{"formula": "La₅NO₂S₄", "sg": "C2/m", "case": "F_S center, site 4i at 0.34 0 0.76", "xc": "DFT-HSE06", "remark": "further charges may be stable", "(+/0) charge transition level above the VBM [eV]": 2.23, "donor ionization energy (+/0) [eV]": 0.04}
{"formula": "Ca3Al2As4", "sg": "C2/c", "case": "O on As's site, site 8f at 0.15 0.09 0.94", "xc": "DFT-HSE06", "(+/-) charge transition level above the VBM [eV]": 1.25, "(+/-) charge transition level below the CBM [eV]": 0.49}
{"formula": "Ca₂GeN₄Si", "sg": "I4̄", "case": "V_Ge center", "xc": "r²SCAN with HSE06 band edges", "remark": "further charges may be stable", "(4+/2+) charge transition level above the VBM [eV]": 0.90, "(4+/2+) charge transition level below the CBM [eV]": 4.11, "(3-/4-) charge transition level above the VBM [eV]": 2.70, "(3-/4-) charge transition level below the CBM [eV]": 2.31}
{"formula": "AgAsGa₂Se₂", "sg": "I4̄m2", "case": "Se_As center", "xc": "r²SCAN+rVV10 with HSE06 band edges", "(+/0) charge transition level above the VBM [eV]": 0.90, "donor ionization energy (+/0) [eV]": 0.01}
{"formula": "CuSe₂Y", "sg": "P2/m", "case": "Zr_Y center, site 1f at 0 0.5 0.5", "xc": "DD-RSH-CAM", "(+/0) charge transition level above the VBM [eV]": 1.51, "donor ionization energy (+/0) [eV]": 0.37}
{"formula": "A-lanthanum oxide", "case": "(V_La + Zr_La) complex", "xc": "DFT-r2SCAN", "remark": "the host may rearrange around Zr_La–v_La(-4); Zr_La–v_La(-4) may not be converged", "(3-/4-) charge transition level above the VBM [eV]": 4.37}
{"formula": "aluminum vanadate", "sg": "C2/m", "case": "Si_V center", "xc": "r²SCAN with HSE06 band edges", "remark": "further charges may be stable", "acceptor ionization energy (0/-) [eV]": 1.57, "(0/-) charge transition level below the CBM [eV]": 2.30}
{"formula": "monoclinic gallium oxide", "case": "(Liᵢ + N_O) complex", "xc": "PBE0", "(2+/+) charge transition level above the VBM [eV]": 1.79, "(+/0) charge transition level above the VBM [eV]": 2.33}